Calculated properties

Calculations on (ZrO2)0.876(La2O3)0.124 glass with r2SCAN+rVV10 (remark: a learned potential made the glass; this method failed its lab check; its conductivities tend to be low) yield a diffuson thermal conductivity (Allen-Feldman) at 300 K of 0.935 W/m-K and a thermal diffusivity (300 K) of 0.384 mm²/s. Calculations on Ge37Sb5Se58 glass with r2SCAN+rVV10 (remark: a learned potential made the glass; this method failed its lab check; its conductivities tend to be low) yield a diffuson thermal conductivity (Allen-Feldman) at 300 K of 0.168 W/m-K and a thermal diffusivity (300 K) of 0.121 mm²/s. With r2SCAN+rVV10, we obtain for Al0.35Hf0.24Si0.24Zr0.17O1.589N0.157 glass (remark: a learned potential made the glass; this method failed its lab check; its conductivities tend to be low) a diffuson thermal conductivity (Allen-Feldman) at 300 K of 0.871 W/m-K and a thermal diffusivity (300 K) of 0.371 mm²/s. Calculations on Hf0.76Zr0.17Y0.07O0.843N0.748 glass with r2SCAN+rVV10 (remark: a learned potential made the glass; this method failed its lab check; its conductivities tend to be low) yield a diffuson thermal conductivity (Allen-Feldman) at 300 K of 0.815 W/m-K and a thermal diffusivity (300 K) of 0.337 mm²/s. Calculations on (ZnO)0.74(MgO)0.26 glass with r2SCAN+rVV10 (remark: a learned potential made the glass; this method failed its lab check; its conductivities tend to be low) yield a diffuson thermal conductivity (Allen-Feldman) at 300 K of 0.810 W/m-K and a thermal diffusivity (300 K) of 0.298 mm²/s. With r2SCAN+rVV10, we obtain for Zr0.53Sr0.47O1.17N0.24 glass (remark: a learned potential made the glass; this method failed its lab check; its conductivities tend to be low) a diffuson thermal conductivity (Allen-Feldman) at 300 K of 0.734 W/m-K and a thermal diffusivity (300 K) of 0.354 mm²/s. Calculations on amorphous Hf54Nb24Zr22 oxide with r2SCAN+rVV10 (remark: a learned potential made the glass; this method failed its lab check; its conductivities tend to be low) yield a diffuson thermal conductivity (Allen-Feldman) at 300 K of 0.875 W/m-K and a thermal diffusivity (300 K) of 0.353 mm²/s. With r2SCAN+rVV10, we obtain for (La2O3)0.575(HfO2)0.425 glass (remark: a learned potential made the glass; this method failed its lab check; its conductivities tend to be low) a diffuson thermal conductivity (Allen-Feldman) at 300 K of 0.731 W/m-K and a thermal diffusivity (300 K) of 0.337 mm²/s. Calculations on (Nb2O5)0.71(La2O3)0.29 glass with r2SCAN+rVV10 (remark: a learned potential made the glass; this method failed its lab check; its conductivities tend to be low) yield a diffuson thermal conductivity (Allen-Feldman) at 300 K of 0.745 W/m-K and a thermal diffusivity (300 K) of 0.335 mm²/s. With r2SCAN+rVV10, we obtain for amorphous Ta52Ti21Ge20Hf7 oxide (remark: a learned potential made the glass; this method failed its lab check; its conductivities tend to be low) a diffuson thermal conductivity (Allen-Feldman) at 300 K of 0.690 W/m-K and a thermal diffusivity (300 K) of 0.311 mm²/s. With r2SCAN+rVV10, we obtain for Ga18As29S53 glass (remark: a learned potential made the glass; this method failed its lab check; its conductivities tend to be low) a diffuson thermal conductivity (Allen-Feldman) at 300 K of 0.226 W/m-K and a thermal diffusivity (300 K) of 0.148 mm²/s. Calculations on amorphous Al59Ti29Zr12 oxide with r2SCAN+rVV10 (remark: a learned potential made the glass; this method failed its lab check; its conductivities tend to be low) yield a diffuson thermal conductivity (Allen-Feldman) at 300 K of 1.29 W/m-K and a thermal diffusivity (300 K) of 0.507 mm²/s. Calculations on Sn15As50Te35 glass with r2SCAN+rVV10 (remark: a learned potential made the glass; this method failed its lab check; its conductivities tend to be low) yield a diffuson thermal conductivity (Allen-Feldman) at 300 K of 0.155 W/m-K and a thermal diffusivity (300 K) of 0.116 mm²/s. Calculations on (Al2O3)0.425(SiO2)0.333(Y2O3)0.125(La2O3)0.117 glass with r2SCAN+rVV10 (remark: a learned potential made the glass; this method failed its lab check; its conductivities tend to be low) yield a diffuson thermal conductivity (Allen-Feldman) at 300 K of 0.905 W/m-K and a thermal diffusivity (300 K) of 0.410 mm²/s. With r2SCAN+rVV10, we obtain for Ge37Te50Se13 glass (remark: a learned potential made the glass; this method failed its lab check; its conductivities tend to be low) a diffuson thermal conductivity (Allen-Feldman) at 300 K of 0.142 W/m-K and a thermal diffusivity (300 K) of 0.113 mm²/s. Calculations on As37Te40Se23 glass with r2SCAN+rVV10 (remark: a learned potential made the glass; this method failed its lab check; its conductivities tend to be low) yield a diffuson thermal conductivity (Allen-Feldman) at 300 K of 0.132 W/m-K and a thermal diffusivity (300 K) of 0.105 mm²/s. With r2SCAN+rVV10, we obtain for Ga23As37S40 glass (remark: a learned potential made the glass; this method failed its lab check; its conductivities tend to be low) a diffuson thermal conductivity (Allen-Feldman) at 300 K of 0.217 W/m-K and a thermal diffusivity (300 K) of 0.140 mm²/s. With r2SCAN+rVV10, we obtain for amorphous Zr50Hf27La23 oxide (remark: a learned potential made the glass; this method failed its lab check; its conductivities tend to be low) a diffuson thermal conductivity (Allen-Feldman) at 300 K of 0.850 W/m-K and a thermal diffusivity (300 K) of 0.353 mm²/s. Calculations on Si11B39N27H23 glass (at.%, 2.801 g/cm3) with r2SCAN+rVV10 (remark: a learned potential made the glass; the glass is under strong stress; this method failed its lab check; its conductivities tend to be low) yield a diffuson thermal conductivity (Allen-Feldman) at 300 K of 1.40 W/m-K and a thermal diffusivity (300 K) of 0.575 mm²/s. With r2SCAN+rVV10, we obtain for (Ta2O5)0.5(Bi2O3)0.26(Nb2O5)0.24 glass (remark: a learned potential made the glass; this method failed its lab check; its conductivities tend to be low) a diffuson thermal conductivity (Allen-Feldman) at 300 K of 0.605 W/m-K and a thermal diffusivity (300 K) of 0.286 mm²/s. With r2SCAN+rVV10, we obtain for amorphous As25Te57Se18 (remark: a learned potential made the glass; this method failed its lab check; its conductivities tend to be low) a diffuson thermal conductivity (Allen-Feldman) at 300 K of 0.131 W/m-K and a thermal diffusivity (300 K) of 0.108 mm²/s. With r2SCAN+rVV10, we obtain for (Ta2O5)0.586(Al2O3)0.138(ZrO2)0.276 glass (remark: a learned potential made the glass; this method failed its lab check; its conductivities tend to be low) a diffuson thermal conductivity (Allen-Feldman) at 300 K of 0.758 W/m-K and a thermal diffusivity (300 K) of 0.327 mm²/s. With r2SCAN+rVV10, we obtain for (Ta2O5)0.417(Bi2O3)0.25(TiO2)0.333 glass (remark: a learned potential made the glass; this method failed its lab check; its conductivities tend to be low) a diffuson thermal conductivity (Allen-Feldman) at 300 K of 0.665 W/m-K and a thermal diffusivity (300 K) of 0.295 mm²/s. With r2SCAN+rVV10, we obtain for Ge44Te22Se11S23 glass (remark: a learned potential made the glass; this method failed its lab check; its conductivities tend to be low) a diffuson thermal conductivity (Allen-Feldman) at 300 K of 0.175 W/m-K and a thermal diffusivity (300 K) of 0.125 mm²/s. Calculations on Si86C14 glass (at.%, 2.431 g/cm3) with r2SCAN+rVV10 (remark: a learned potential made the glass; this method failed its lab check; its conductivities tend to be low) yield a diffuson thermal conductivity (Allen-Feldman) at 300 K of 0.726 W/m-K and a thermal diffusivity (300 K) of 0.405 mm²/s. With r2SCAN+rVV10, we obtain for amorphous Si88Zr12 oxynitride with 46% N (remark: a learned potential made the glass; this method failed its lab check; its conductivities tend to be low) a diffuson thermal conductivity (Allen-Feldman) at 300 K of 1.04 W/m-K and a thermal diffusivity (300 K) of 0.514 mm²/s. Calculations on Ge5Te47S48 glass with r2SCAN+rVV10 (remark: a learned potential made the glass; this method failed its lab check; its conductivities tend to be low) yield a diffuson thermal conductivity (Allen-Feldman) at 300 K of 0.149 W/m-K and a thermal diffusivity (300 K) of 0.119 mm²/s. With r2SCAN+rVV10, we obtain for amorphous Si68Y20Al12 oxynitride with 60% N (remark: a learned potential made the glass; this method failed its lab check; its conductivities tend to be low) a diffuson thermal conductivity (Allen-Feldman) at 300 K of 1.01 W/m-K and a thermal diffusivity (300 K) of 0.484 mm²/s. With r2SCAN+rVV10, we obtain for (SiO2)0.71(K2O)0.194(P2O5)0.097 glass (remark: a learned potential made the glass; this method failed its lab check; its conductivities tend to be low) a diffuson thermal conductivity (Allen-Feldman) at 300 K of 0.581 W/m-K and a thermal diffusivity (300 K) of 0.339 mm²/s. Calculations on LaTiOx glass (La:Ti = 53:47) with r2SCAN+rVV10 (remark: a learned potential made the glass; this method failed its lab check; its conductivities tend to be low) yield a diffuson thermal conductivity (Allen-Feldman) at 300 K of 0.788 W/m-K and a thermal diffusivity (300 K) of 0.344 mm²/s. With r2SCAN+rVV10, we obtain for Si15B17N38H30 glass (at.%, 1.950 g/cm3) (remark: a learned potential made the glass; this method failed its lab check; its conductivities tend to be low) a diffuson thermal conductivity (Allen-Feldman) at 300 K of 0.756 W/m-K and a thermal diffusivity (300 K) of 0.419 mm²/s. With r2SCAN+rVV10, we obtain for amorphous Si71P29 oxide (remark: a learned potential made the glass; this method failed its lab check; its conductivities tend to be low) a diffuson thermal conductivity (Allen-Feldman) at 300 K of 0.783 W/m-K and a thermal diffusivity (300 K) of 0.458 mm²/s.